Computed values

With HSE06, we obtain for Co₂N in Pnnm a largest principal hole effective mass of 1.0 m0, a hole density-of-states effective mass of 2.4 m0 and an effective density of states in the valence band at 300 K of 9.2e+19 cm⁻³. With HSE06, we obtain for La₆AmO₁₂ in R-3 a theoretical bandgap energy of 2.0 eV. Calculations on Sc4Si3 in I-43d with r²SCAN yield a theoretical density of 3.20 g/cm^3, a signed distance to the hull of all other phases (positive above) of 63 meV/atom, a cohesive energy Ec of 5.07 eV/atom and an electronic DOS g(EF) of 0.13 per eV per atom. Calculations on a defect pair of the O vacancy and a La-for-Hf substitution in HfO₂ in Pca2₁ with HSE06 yield a binding energy of the complex for EF at midgap (> 0 is attractive) of 1.31 eV and a binding energy of the complex for neutral pair from neutral constituents (> 0 is attractive) of 4.22 eV. Calculations on Co₄ZnGa₅ in P4/mmm with r²SCAN yield a per-atom electron population of the occupied Ga(4p) states of 2.4 and a DOS-weighted average of E − EF over occupied Ga 4p states of -4.71 eV. Calculations on CaPtSb in Pnma with r²SCAN yield an elastic constant C11 of 121 GPa, an elastic constant C12 of 49.3 GPa, an elastic constant C13 of 58.7 GPa, an elastic constant C22 of 165 GPa, an elastic constant C23 of 91.2 GPa and an elastic constant C33 of 159 GPa. With r²SCAN, we obtain for the neutral Nb vacancy in hexagonal perovskite Ba₅Nb₄O₁₅ (site 2c at 0 0 0.32, Nb-rich) a formation enthalpy of 12.1 eV. Calculations on the (100) surface plane of Fe₈Al in I4/mmm (terminated by 3 Fe over 3 Fe) with r²SCAN yield a vacuum work function of 3.7 eV. Calculations on rutile-type TaO₂ with r²SCAN yield a percent change in lattice parameter a per 1% change in volume of 0.30 and a percent change in lattice parameter c per 1% change in volume of 0.39. Calculations on Na2Cr2TiS6 in C2/m (at 300 K) with r²SCAN yield a median speed of the phonons responsible for heat conduction along the hardest heat-flow direction of 1.5 km s⁻¹ and a median heat-carrier lifetime in the least thermally conductive direction of 5.7 ps. Calculations on MgZn₂S₃ in Cmc2₁ with r2SCAN shifted to the HSE06 gap yield a long-wavelength index of refraction of 2.17, a high-frequency dielectric constant ε∞ of 4.71, a n(589 nm) of 2.24, a birefringence in the long-wavelength limit of 0.016, a birefringence value (Δn) at λ = 589 nm of 0.019 and an Abbe number Vd of 22. Calculations on HgSbAs in R3m with r2SCAN + SOC (remark: The undoped crystal's own electrons and holes change the coefficient by 10 μV/K or more up to 10²¹ per cm³ at 300 K, up to 10²¹ at 600 K and up to 10²¹ at 900 K, and the second set's often at heavier doping and lower temperature too. Those values, of which some even have their sign reversed, hang on the overlap, and on giving electrons and holes the same relaxation time. r2SCAN can close a real gap. HSE06 gives these bands no gap) yield an intrinsic Seebeck coefficient along the a axis at 300 K of -21 uV/K, an intrinsic Seebeck coefficient along the a axis at 600 K of -40 uV/K, an intrinsic Seebeck coefficient along the a axis at 900 K of -54 uV/K, a thermoelectric power of the undoped crystal parallel to the c axis at 300 K of -16 uV/K, a thermoelectric power of the undoped crystal parallel to the c axis at 600 K of -29 uV/K and a thermoelectric power of the undoped crystal parallel to the c axis at 900 K of -38 uV/K. Calculations on a random substitutional alloy of Pb₀.₅Mn₀.₅Se in Fm-3m with HSE06 yield a theoretical bandgap energy of 1.5 eV. With HSE06, we obtain for K₅AuAs₂ in R-3m a theoretical direct gap Eg,dir of 1.524 eV. Calculations on a defect pair of a W-for-In substitution and a C-for-O substitution in c-In₂O₃ with HSE06 (remark: C_O–W_In(+6) has rearranged away from the named sites; the host may rearrange around C_O–W_In(+6); C_O–W_In(+6) may not be converged; C_O–W_In(+5) has rearranged away from the named sites; the host may rearrange around C_O–W_In(+5); C_O–W_In(+5) may not be converged; a level of C_O–W_In may be missing) yield a charge-state transition level (5+/6+) referenced to the VBM of 1.11 eV and a charge-state transition level (5+/6+) under the CBM of 1.49 eV. Calculations on YCoC₂ in Amm2 with r²SCAN yield an electric field gradient (EFG) Vzz at carbon nuclei of -2.79 ×10²¹ V/m² and a C-site field-gradient asymmetry parameter of 0.94.